First-principles data

According to r²SCAN, the Ti-V-W compound TiVW (Imma) has an unscreened Drude plasma energy of 4.05 eV, a minimum Drude plasma frequency over polarization directions of 3.68 eV, a lowest plasmon energy ħω_pl of 10.61 eV, a −Re(ε)/Im(ε) at a wavelength of 633 nm of 0.01, an opaque-surface solar absorptance α_sol of 38 % and a daylight transmittance of a 10 nm film of 14 %.
According to r²SCAN, Ag6AlSb (silver aluminum antimonide) (P4/mmm) has an unscreened Drude plasma energy of 6.22 eV, a minimum Drude plasma frequency over polarization directions of 5.20 eV, a −Re(ε)/Im(ε) at a wavelength of 633 nm of 1.1, an opaque-surface solar absorptance α_sol of 26 %, a daylight transmittance of a 10 nm film of 32 % and a bandwidth of hyperbolic dispersion of 0.00 eV.
At the r²SCAN level, Ca3AgZn3 (C2/m) shows an unscreened Drude plasma energy of 4.01 eV, a minimum Drude plasma frequency over polarization directions of 2.92 eV, a lowest plasmon energy ħω_pl of 10.64 eV, a −Re(ε)/Im(ε) at a wavelength of 633 nm of 1.3, an opaque-surface solar absorptance α_sol of 25 % and a daylight transmittance of a 10 nm film of 41 %.
At the r²SCAN level, the V-Pd compound V3Pd4 (P6/mmm) shows an unscreened Drude plasma energy of 4.58 eV, a minimum Drude plasma frequency over polarization directions of 4.47 eV, a lowest plasmon energy ħω_pl of 11.36 eV, a −Re(ε)/Im(ε) at a wavelength of 633 nm of 0.15, an opaque-surface solar absorptance α_sol of 35 % and a daylight transmittance of a 10 nm film of 16 %.